Calculated properties

compound	space group	functional	result
monoclinic ScCuSSe	No. 12	PET-OMat-S+D3(BJ) (machine-learned potential)	unit cell volume (16 atoms) 299.9 Å³
GeCd3Zn2O6	P3m1	DFT-PBE	unit cell volume 360.7 Å³; number of formula units Z 2
tetragonal Mg$_2$Ag$_3$	No. 139	r2SCAN+rVV10	unit cell volume (Z = 2) 175.5 Å³
LuBi2	Cmce	MACE-MPA-0 (machine-learned potential)	unit cell volume (24 atoms) 712.8 Å³
rhombohedral Ca$_2$N (dicalcium nitride)	No. 166	r2SCAN+D3(BJ)	unit cell volume (hexagonal axes, 9 atoms) 210.6 Å³
monoclinic ordered W$_{0.25}$Mo$_{0.75}$S$_{0.25}$Se$_{1.75}$	No. 6	r2SCAN+D3(BJ)	unit cell volume (12 atoms) 242.1 Å³
Heusler Ni$_2$ZrAl	-	DFT (r2SCAN)	unit cell volume 225.1 Å³; number of atoms in the cell 16
monoclinic GaAl$_3$B$_2$As$_6$	No. 8	PET-OMat-S (machine-learned potential)	unit cell volume 482.2 Å³; number of formula units Z 2
cubic lanthana	-	hybrid DFT (HSE06)	unit cell volume (Z = 16) 1461 Å³
Ag3SeO4F	P-43m	DFT (r2SCAN)	unit cell volume (9 atoms) 132.7 Å³
orthorhombic Li$_3$CoMnAlMo$_2$O$_8$	No. 21	r2SCAN+U	unit cell volume 308.8 Å³; number of formula units Z 2
orthorhombic Br (bromine)	No. 63	r2SCAN+rVV10	unit cell volume 249.1 Å³; number of atoms in the cell 8
orthorhombic MoMn$_2$B$_4$	No. 71	DFT (r2SCAN)	unit cell volume 119.6 Å³; number of formula units Z 2; volume per atom 8.540 Å³
orthorhombic MgRhAl	No. 44	DFT-PBEsol	unit cell volume 92.28 Å³; number of formula units Z 2
tetragonal CaRhBi$_2$	No. 129	DFT (LDA)	unit cell volume (Z = 2) 190.6 Å³
cubic Sb$_2$O$_3$ (antimony(III) oxide)	No. 227	DFT (r2SCAN)	unit cell volume (Z = 16) 1442 Å³
monoclinic W$_{18}$O$_{49}$ (tungsten violet oxide)	No. 10	DFT (r2SCAN)	unit cell volume 882.4 Å³; number of formula units Z 1
BiRuO4	P21/c	DFT (r2SCAN)	unit cell volume 302.6 Å³; number of formula units Z 4; volume per atom 12.61 Å³
trigonal MgCo$_2$Zn$_3$Si$_2$	No. 156	DFT-PBEsol	unit cell volume 107.2 Å³; number of formula units Z 1; volume per atom 13.40 Å³
monoclinic NbWTe5	P21/m	r2SCAN+rVV10	unit cell volume 386.3 Å³; number of atoms in the cell 14
monoclinic Zr$_4$Ga$_2$BC	No. 10	PET-OMAD-S (machine-learned potential)	unit cell volume 135.3 Å³; number of formula units Z 1; volume per atom 16.91 Å³
orthorhombic BaCaAg$_2$Sn$_2$	No. 44	mBEEF	unit cell volume 331.7 Å³; number of formula units Z 2; volume per atom 27.64 Å³
RbTl4Cl5	C2/m	r2SCAN+rVV10	unit cell volume 1356 Å³; number of formula units Z 4; volume per atom 33.89 Å³
hexagonal Hf$_3$N	No. 182	SevenNet-l3i5 (machine-learned potential)	unit cell volume (Z = 2) 139.1 Å³; volume per atom 17.39 Å³